Simulation summary

## ZrTi2O5 (No. 13)
r²SCAN+U results
cell volume V: 904.0 Å³
number of formula units Z: 10

## theta-copper dialuminide (No. 140)
r²SCAN results
conventional cell volume (12 atoms): 172.8 Å³

## AgHF2 (silver bifluoride) (No. 194)
HSE06 results
unit cell volume (Z = 2): 117.6 Å³

## HfSi2O6 (No. 15)
HSE06 results
unit cell volume (Z = 4): 459.4 Å³
volume per atom: 12.76 Å³

## WMo2S5Te (No. 156)
LDA results
volume of the unit cell (Z = 1): 162.2 Å³
volume per atom: 18.02 Å³

## Ti3RuCoCu (No. 99)
MS0 results
unit cell volume (6 atoms): 83.04 Å³

## CsLiWO4 (cesium lithium tungstate) (No. 82)
PET-MAD-S 1.6 (machine-learned potential) results
unit-cell volume: 286.5 Å³
number of atoms in the cell: 14

## BaSrIrO4 (No. 107)
PBEsol results
unit cell volume: 199.3 Å³
number of formula units Z: 2
volume per atom: 14.23 Å³

## AgInSn (No. 107)
PBEsol results
volume of the conventional unit cell: 133.7 Å³
number of formula units Z: 2
volume per atom: 22.28 Å³

## Hg2SSe (No. 8)
r²SCAN results
unit-cell volume: 669.9 Å³
number of formula units Z: 6

## LiNbO3-type magnesium metastannate
PBEsol results
unit cell volume (hexagonal axes, 30 atoms): 335.7 Å³

## defect chalcopyrite zinc thiogallate
SCAN results
unit-cell volume (Z = 2): 291.2 Å³

## Cs2SnP2Se6 (P21/c)
revPBE results
remark: it relaxed far from the starting structure
unit-cell volume: 1774 Å³
number of atoms in the cell: 44
volume per atom: 40.32 Å³

## ZrZn4 (No. 225)
r²SCAN results
cell volume V (Z = 24): 1865 Å³

## Sm2NiAl6Ge4 (No. 166)
PBE results
cell volume V (hexagonal axes, Z = 3): 781.6 Å³
volume per atom: 20.04 Å³

## Ga3AlP2As2 (No. 6)
PBEsol results
volume of the conventional unit cell: 171.3 Å³
number of atoms in the cell: 8
volume per atom: 21.41 Å³

## MoCu (Pmma)
r²SCAN results
cell volume (Z = 2): 54.43 Å³

## pyrochlore Lu2V2O7
r²SCAN results
unit cell volume (88 atoms): 969.8 Å³

## NiSb2Te5 (No. 2)
r²SCAN+rVV10 results
unit cell volume (Z = 8): 1918 Å³

## MnPd2Ga (No. 225)
TM results
unit cell volume (Z = 4): 228.6 Å³

## HgSnF6 (P4/mmm)
PBE+D3(BJ) results
volume of the unit cell: 167.0 Å³
number of formula units Z: 1

## YIrP (No. 189)
r²SCAN+SOC results
cell volume V: 152.7 Å³
number of formula units Z: 3

## neodymium aluminate perovskite (No. 167)
r²SCAN+rVV10 results
unit cell volume (hexagonal axes): 315.9 Å³
number of atoms in the cell: 30
volume per atom: 10.53 Å³

## Y2Te3 (yttrium(III) telluride) (No. 11)
r²SCAN+rVV10 results
conventional cell volume (20 atoms): 691.8 Å³
volume per atom: 34.59 Å³

## Y2IrGa2 (No. 12)
r²SCAN results
unit-cell volume (Z = 4): 422.2 Å³

## Ge5SSe4 (No. 166)
PBE results
unit cell volume (hexagonal axes, 30 atoms): 670.0 Å³
volume per atom: 22.33 Å³

## rutile HfO2 (P42/mnm)
PW91 results
volume of the conventional unit cell (Z = 2): 76.85 Å³

## NaHgS (No. 12)
PET-MAD-S 1.6 (machine-learned potential) results
volume of the conventional unit cell (12 atoms): 320.6 Å³

## Sc2NS (No. 160)
BEEF-vdW results
volume of the conventional unit cell (hexagonal axes, Z = 3): 175.3 Å³
volume per atom: 14.61 Å³

## CdHgSeTe (No. 160)
PBE results
unit cell volume (hexagonal axes): 399.0 Å³
number of atoms in the cell: 12

## ScZr2N3 (No. 194)
r²SCAN+rVV10 results
conventional cell volume: 142.9 Å³
number of formula units Z: 2

## CsCrBr2Cl (No. 9)
r²SCAN+rVV10 results
volume of the conventional unit cell (40 atoms): 1169 Å³
volume per atom: 29.23 Å³